DFT results

Crystal & Space group & Case & Method & Remark & Result & experiment \\
\hline
Sr3Rh2Pd2Sb4 & P-3m1 & - & r2SCAN+rVV10 & - & Sr 4d partial density of states at the Fermi level per eV per Sr atom 0.26; Rh 4d partial density of states at the Fermi level per eV per Rh atom 0.67; Pd 4d partial density of states at the Fermi level per eV per Pd atom 0.38; Sb 5s partial density of states at the Fermi level per eV per Sb atom 0.029; Sb 5p partial density of states at the Fermi level per eV per Sb atom 0.54 & - \\
FeB metallic glass (atomic ratio Fe:B = 86:14) & - & - & r2SCAN meta-GGA & a learned potential made the glass & density 7.448 g cm⁻³; mean coordination number 12.38; average bond length 2.507 Å; energy of formation ΔEf 0.069 eV/atom & - \\
C24H42As2Br2Pd & P-1, no. 2 & - & r2SCAN+rVV10 & - & modulus of the bromine nuclear quadrupole coupling e²Qq/h 299 MHz; highest-frequency Br NQR line 150 MHz & - \\
Pd2PtAg5 & Pbam, no. 55 & - & r2SCAN meta-GGA & - & minimum palladium–silver bond distance d_min 2.81 Å; minimum platinum–silver bond distance d_min 2.82 Å & - \\
Ti5Al3 & Cmmm, no. 65 & - & r2SCAN meta-GGA & - & 3d-projected electron count per Ti site in the occupied bands 3.0; DOS-weighted average of E − EF over occupied Ti 3d states -1.34 eV; 3p-projected electron count per Al site in the occupied bands 2.5; DOS-weighted average of E − EF over occupied Al 3p states -2.88 eV & - \\
CoGa2TeO6 & C2/c, no. 15 & - & HSE06 hybrid DFT & - & highest Co on-site moment magnitude within atom-centered spheres 2.60 μB & - \\
SrCuSF & P4/nmm, no. 129 & V_F & r2SCAN with HSE06 band edges & - & donor level (+/0) above Ev 2.03 eV; donor level (+/0) below Ec 0.84 eV & - \\
Ga2SbTe4Cl7 & P21/c, no. 14 & - & r2SCAN+rVV10 & - & energy separation between the two highest valence bands 0.00 eV & - \\
YSbSe3 & P21/m, no. 11 & conduction electrons & r2SCAN with spin–orbit coupling & The undoped crystal's own electrons and holes change the coefficient by 10 μV/K or more up to 10¹⁸ per cm³ at 900 K, and the second set's often at heavier doping and lower temperature too. Those values hang on the gap, and on giving electrons and holes the same relaxation time. r2SCAN usually makes a gap too narrow. HSE06 gives these bands a gap of 1.27 eV & peak τ-scaled power factor σS²/τ at 300 K 6.2 ×10¹⁰ W/(m K² s); peak τ-scaled power factor σS²/τ at 600 K 13 ×10¹⁰ W/(m K² s); peak τ-scaled power factor σS²/τ at 900 K 19 ×10¹⁰ W/(m K² s) & - \\
Ba2CePtO6 & Fm-3m, no. 225 & evaluated at temperature T = 300 K & r2SCAN meta-GGA & - & phonon frequency at which cumulative κ_lat reaches 50% of the total 81 cm^-1; phonon frequency at which cumulative κ_lat reaches 90% of the total 258 cm^-1 & - \\
Pd3Pt3Zn2 & Pmmm, no. 47 & - & r2SCAN meta-GGA & - & bulk modulus B 202 GPa & - \\
HfCoAs & Pnma, no. 62 & - & HSE06 with spin–orbit coupling & - & Sa (undoped, 300 K) 17 μV/K; Sa (undoped, 600 K) 24 μV/K; Sa (undoped, 900 K) 12 μV/K; b-axis Seebeck coefficient αb (undoped, T = 300 K) -35 μV/K; b-axis Seebeck coefficient αb (undoped, T = 600 K) -46 μV/K; b-axis Seebeck coefficient αb (undoped, T = 900 K) -48 μV/K & - \\
trechmannite AgAsS2 & - & holes & HSE06 with spin–orbit coupling & - & absolute Seebeck coefficient S(T = 600 K) at doping level N = 1e+18 cm⁻³ 768 μV/K; absolute Seebeck coefficient S(T = 600 K) at doping level N = 1e+19 cm⁻³ 569 μV/K; absolute Seebeck coefficient S(T = 600 K) at doping level N = 1e+20 cm⁻³ 371 μV/K; absolute Seebeck coefficient S(T = 600 K) at doping level N = 1e+21 cm⁻³ 170 μV/K & - \\
Zr6Al2GaC3 & C2/m, no. 12 & - & HSE06 hybrid DFT & - & min. optical phonon freq. at Γ (imag. as negative) 92.88 cm^-1 & - \\
Co2MnSn & Fm-3m & - & r2SCAN meta-GGA & - & magnetic moment per atom 1.30 μ_B/atom & saturation moment per atom = 1.27 μB \\
NaMn3(HPO4)2(PO4) & C2/c, no. 15 & - & r2SCAN+U & - & largest sphere-integrated spin magnetisation 4.31 μB; energy of the most stable non-altermagnetic spin configuration with respect to the most stable altermagnetic one -3.3 meV per magnetic atom & - \\
YCo2P2 & I4/mmm & -2.4% biaxial strain in the (100) plane & SevenNet-l3i5 (machine-learned potential) & - & min. optical phonon freq. at Γ (imag. as negative) 158.6 cm^-1 & - \\
Ni3In2Se2 & R-3m, no. 166 & - & r2SCAN meta-GGA & - & min. optical phonon freq. at Γ (imag. as negative) 75.82 cm^-1 & - \\
MnFe2Al3 & Cmmm, no. 65 & - & GGA-PBEsol & - & density 5.724 g cm⁻³; mean nearest-neighbour (NN) spacing 2.468 Å; a-axis lattice constant 4.029 Å; b lattice parameter 12.18 Å; c-axis lattice parameter 2.928 Å; mean distance between the aluminum site and the 12 closest atoms 2.619 Å & - \\
Rb3As4OBr2Cl4F7 & P1, no. 1 & - & HSE06 hybrid DFT & - & ion-clamped dielectric constant 2.37; minimum optical phonon frequency at q = 0 20 cm^-1; highest phonon frequency at Γ with the non-analytical term correction 810 cm^-1 & - \\
Tb6Ni2Ga & Immm, no. 71 & - & r2SCAN meta-GGA & - & unscreened plasma frequency 1.94 eV; vF,rms 2.08 ×10⁵ m/s; ρ0 × λ 29.7 ×10⁻¹⁶ Ω m²; minimum unscreened plasma frequency 1.57 eV; largest principal value of ωp 2.23 eV; ρ × λ (best axis) 23.3 ×10⁻¹⁶ Ω m² & - \\
BaZn2F7 & Cmmm & - & r2SCAN meta-GGA & - & 5p-projected electron count per Ba site in the occupied bands 6.0; DOS-weighted average of E − EF over occupied Ba 5p states -9.22 eV; 3d-projected electron count per Zn site in the occupied bands 9.8; DOS-weighted average of E − EF over occupied Zn 3d states -3.71 eV; 2p-projected electron count per F site in the occupied bands 5.7; DOS-weighted average of E − EF over occupied F 2p states -2.11 eV & - \\
Ca2HfZrN4 & P2/m & at 600 K & r2SCAN meta-GGA & - & phonon thermal conductivity along the a axis 4.9 W m-1 K-1; lattice thermal conductivity along the b axis 5.4 W m-1 K-1; κ_lat (c axis) 3.4 W m-1 K-1 & - \\
NiV2O5 & Amm2, no. 38 & - & r2SCAN+U & - & magnetic moment per atom 0.00 μ_B/atom & - \\
tetragonal zirconia-type HfO2(001)–Ga(010) interface & - & - & r2SCAN+rVV10 with HSE06 band edges & - & Schottky barrier to the conduction band 1.67 eV & - \\
Pd3Au3In2 & Pmmm, no. 47 & -1.5% [001] uniaxial strain & TASK & doubtful: the k-mesh, or the interpolation on it, may be too coarse & electronic density of states near the Fermi level (within about 0.2 eV) 0.345 states/eV per atom & - \\
V2In & I4/mmm, no. 139 & - & PET-MAD-S 1.6 (machine-learned potential) & - & bulk modulus B 142 GPa & - \\
TiN(001)/InP(001) interface & - & - & r2SCAN meta-GGA & an idealized interface; this method failed its lab check on Si and Ge & electron barrier height 0.03 eV; p-type Schottky barrier height 1.00 eV & - \\
CdSe & P42/mnm, no. 136 & - & HSE06 hybrid DFT & - & median optical transition energy 5.998 eV & - \\
HfTa2Te6 & C2/m, no. 12 & two-dimensional crystal, thickness 1 layer & r2SCAN+D3(BJ) & - & cleaving energy 0.43 J/m^2 & - \\
HfB2O5 & P21/c & at 600 K & r2SCAN meta-GGA & - & grain-interior phonon thermal conductivity parallel to a at 100 nm grain size 4.0 W m-1 K-1; lattice thermal conductivity along the b axis within a single 100 nm grain 4.6 W m-1 K-1; c-axis lattice thermal conductivity of a single 100 nm grain 4.8 W m-1 K-1 & - \\
Y2Ir4Ge3Si & P-4m2, no. 115 & - & HSE06 hybrid DFT & - & electronic density of states near the Fermi level (within about 0.4 eV) 0.383 states/eV per atom & - \\